Simulation summary

We ran r²SCAN+U on RbCeBr3 in Pnma and found that its magnetic moment per atom is 0.40 μ_B/atom.
When Cu2Ni3La in No. 65 is calculated with DFT-r2SCAN, the unscreened Drude plasma energy is 3.86 eV, the minimum unscreened plasma energy over polarizations is 3.48 eV, the lowest plasmon energy is 22.96 eV, the −ε1/ε2 at 633 nm is 0.33, the αs (opaque sample) is 37 % and the luminous transmittance of a 10 nm thick film is 22 %.
When TiNb2SiC4 in No. 156 (+2.4% axial strain along [11-20] at fixed cross-section) is calculated with DFT-r2SCAN (remark: without LO-TO splitting), the highest optical phonon frequency at Γ is 711 cm-1.
We ran r²SCAN with HSE06 band edges on Fe on Zn's site in BeZnGe2As4 in I-4 and found that its ZPL position for hole capture by a center of charge -1 is 0.78 eV, its Franck-Condon shift dFC for capture of a hole by a center of charge -1 is 0.09 eV, its luminescence peak if a centre of charge -1 captures a hole radiatively is 0.70 eV and its emission linewidth at room temperature for hole capture by the -1 charge state is 0.16 eV.
When Na2CaC2O6 in No. 148 is calculated with r²SCAN shifted to the HSE06 gap, the refractive index extrapolated to infinite wavelength is 1.56, the optical dielectric constant is 2.43, the refractive index at 589 nm is 1.57, the optical birefringence (λ → ∞) is 0.142, the Δn at 589 nm is 0.149 and the Abbe's number is 65. In experiments on Na2CaC2O6 (phase not stated), the refractive index is 1.504 (at 589 nm, least principal value).
We ran DFT-PBEsol on Ga2Pd4Mg3 in No. 164 and found that its mean atomic volume is 15.2 Å³/atom.
We ran r²SCAN with HSE06 band edges on interstitial O in fergusonite LuNbO4 in C2/c (in the growth that favours it most) and found that its formation energy at the VBM for charge state +2 is 1.34 eV, its formation energy at the VBM for charge state +1 is 1.83 eV, its formation energy at the VBM for charge state 0 is 2.73 eV, its formation energy at the VBM for charge state -1 is 5.41 eV and its formation energy at the VBM for charge state -2 is 8.15 eV.
When Sn8BeLa16Ca7O48 in No. 1 is calculated with DFT-HSE06, the theoretical density is 6.19 g/cm3 and the signed distance to the hull of all other phases (positive above) is 27 meV per atom.
When Zn4Mg4Ca3 in No. 71 is calculated with DFT-r2SCAN, the elastic shear modulus is 16.5 GPa, the E is 43.4 GPa, the Poisson's coefficient ν is 0.32, the theoretical density is 3.06 g/cm3, the inverse volume compressibility is 39.3 GPa and the universal anisotropy index A^U is 3.0.
When CrNbB4 in No. 191 is calculated with DFT-r2SCAN, the plasma frequency is 3.85 eV, the root mean square (RMS) electron velocity on the Fermi surface is 4.43 ×10⁵ m/s, the product of resistivity and mean free path is 16.4 ×10⁻¹⁶ Ω m², the lowest plasma frequency ωp is 3.58 eV, the Drude plasma energy (maximum over directions) is 3.98 eV and the ρ × λ (best axis) is 15.1 ×10⁻¹⁶ Ω m².
When Ni2W in No. 71 (+2% equibiaxial strain in (001), other strain components zero) is calculated with SevenNet-0 (machine-learned potential), the wavenumber of the lowest-lying optical phonon at the Brillouin zone centre (negative if imaginary) is 127.5 cm-1.
When phosphorus at the silicon position (P_Si) in Mg2GeSiN4 in No. 31 (under the most favorable growth conditions for the defect) is calculated with r²SCAN with HSE06 band edges, the formation energy at the VBM for charge state +1 is -1.45 eV and the formation energy at the VBM for charge state -1 is 5.51 eV.